First-principles data

Q: What does DFT-r2SCAN give for Rh10SnPb in C2/m (-2% uniaxial strain along [100])?
A: The lowest zone-center optical phonon frequency (negative if imaginary) is 67.45 1/cm.

Q: What does r2SCAN+rVV10 give for Fr2MnTe2 in Ibam?
A: The minimum Mn–Te interatomic distance is 2.75 Å and the minimum Fr–Te interatomic distance is 3.85 Å.

Task: estimate the DFT-HSE06 result for substitutional Pb on the In site (Pb_In) in Zr2Pd2Ag2InAl in P-4m2 (1 in 4).
Answer: DOS within ~0.4 eV of EF 0.289 states/eV per atom

Task: estimate the r2SCAN + spin-orbit coupling result for n-type carriers in 2H delafossite copper indium oxide (remark: The undoped crystal's own electrons and holes change the coefficient by 10 μV/K or more up to 10¹⁸ per cm³ at 600 K and up to 10¹⁹ at 900 K, and the second set's often at heavier doping and lower temperature too. Those values hang on the gap, and on giving electrons and holes the same relaxation time. r2SCAN usually makes a gap too narrow. HSE06 gives these bands a gap of 1.68 eV).
Answer: S (900 K, doping 1e+18 cm⁻³) -239 μV K⁻¹, S (900 K, doping 1e+19 cm⁻³) -296 μV K⁻¹ and S (900 K, doping 1e+20 cm⁻³) -171 μV K⁻¹

Q: What does DFT (LDA) give for Sn4GeSi3 in Cm?
A: The cell volume per atom is 26.2 Å³ per atom.

Task: estimate the r2SCAN+rVV10 result for Tl2CdGeBr6 in R3.
Answer: energy above hull (E_hull) 53 meV/atom, atomization energy per atom 2.74 eV per atom, crystal density 5.70 g cm⁻³ and formation energy with SOC -0.799 eV per atom

Q: What does r2SCAN+rVV10 shifted to the HSE06 gap give for C26H20CoN10S2 in C2/m?
A: The absorption threshold for vertical transitions at α = 1 μm⁻¹ is 4.36 eV, the computed absorption onset relative to the band gap is 0.74 eV, the absorption threshold for vertical transitions at α = 10 μm⁻¹ is 4.65 eV, the direct absorption coefficient at 589 nm is 0.00 per μm and the ideal solar cell efficiency η (thickness L = 0.5 μm, direct absorption) is 0.0 %.

Task: estimate the r2SCAN+rVV10 result for La4N2Te2S in C2/m.
Answer: energy above hull (E_hull) 0.0 meV/atom, atomization energy per atom 5.89 eV per atom, crystal density 6.08 g cm⁻³ and formation energy with SOC -2.043 eV per atom